Calculated properties

| compound | space group | case | theory | remark | result |
|---|---|---|---|---|---|
| ScAlN2 | Pmc21 | (010) surface, ending in ScN over Al, from the bulk band edges | HSE06 | - | CBM depth below vacuum 0.11 eV |
| NbTa₃W | C2/m | - | r2SCAN | - | perceptual lightness L* 75; CIELAB a* 1; CIELAB b* 0.00; chroma C* 1 |
| CoO(100) (Fm3̄m) on top of CrN(100) (Fm3̄m) | - | - | r²SCAN+rVV10 | - | interfacial work of separation 3.04 J/m²; shortest distance across the interface 2.09 Å; interface dipole -0.669 eV |
| FeO₈P₂SrZn | P1̄ | - | r²SCAN+U | without LO-TO splitting | ω_max(Γ) 1159 cm-1 |
| Sc2Si3 | Fdd2 | - | r²SCAN with the coupling to phonons | - | γ (r2SCAN, with SOC correction if any) 5.14 mJ/(mol K²) |
| SrSnO3/YInO3 on SrSnO3(001) | - | - | a dielectric-dependent hybrid with spin–orbit coupling | - | valence band offset Ev(SrSnO₃) − Ev(YInO₃) -0.803 eV; calculated energy gap of SrSnO₃ 4.281 eV; calculated energy gap of YInO₃ 4.747 eV |
| BrO₄Y₃ | Cmcm | Br vacancy (V(Br)) | HSE06 | - | (1+/0) CTL above the VBM 4.25 eV; (1+/0) CTL below the CBM 1.52 eV; (0/1-) CTL above the VBM 4.95 eV; (0/1-) CTL below the CBM 0.82 eV |
| Ag₂Pt₃ | Cm | - | r2SCAN | - | density of states at the Fermi level 0.85 per eV per atom |
| PdRh₂Ta | P4/mmm | - | r2SCAN | - | reflectance dip wavelength 520 nm; reflectance R(λ_dip) 59 % |
| HfN(100) contact to GaSe monolayer | - | - | r²SCAN+rVV10 with HSE06 band edges | the sheet didn't stay whole; this method failed a lab check: a barrier's change between two contacts, against spectra | n-type Schottky barrier height 0.911 eV; p-type Schottky barrier height 2.08 eV |
| ErMgSn | I4/mmm | - | r2SCAN | - | Vzz(Mg) 0.47 ×10²¹ V/m²; ηQ(Mg) 0.15; Mg NQCC (absolute value) 2.28 MHz; highest NQR transition frequency for Mg 0.682 MHz; Vzz(Sn) 6.49 ×10²¹ V/m²; ηQ(Sn) 0.00 |
| Cs₄La₃PaS₈ | R3̄m | - | r²SCAN+rVV10 | - | n(Cs 5p) per atom summed over filled states 6.0; centre of gravity of the occupied Cs 5p states with respect to the Fermi energy -10.45 eV; n(La 5d) per atom summed over filled states 1.8; n(La 4f) per atom summed over filled states 0.2; centre of gravity of the occupied La 4f states with respect to the Fermi energy -3.45 eV; n(Pa 6d) per atom summed over filled states 2.3 |
| Ba2CaAl2As4 | C2/m | Si on Al's site | r²SCAN+rVV10 with HSE06 band edges | - | (1+/0) CTL above the VBM 0.82 eV; (1+/0) CTL below the CBM 0.02 eV |
| LaRh₃ | R3̄m | - | r2SCAN | - | a-axis resistivity at 300 K 88 μΩ·cm; electrical resistivity along the c axis at 300 K 100 μΩ·cm |
| AlIrMnTa | F4̄3m | at 300 K | r2SCAN | - | cubic force at classical thermal amplitudes (% of harmonic) 10; Γ_4ph as a percentage of Γ_total for heat-carrying phonons 3; 100 × κC/(κP + κC) 0.00 |
| cuprite Cu₂O | - | substitutional Mg on the Cu site (Mg(Cu)) | r²SCAN with HSE06 band edges | further charges may be stable | (1+/0) CTL above the VBM 1.88 eV; (1+/0) CTL below the CBM 0.15 eV |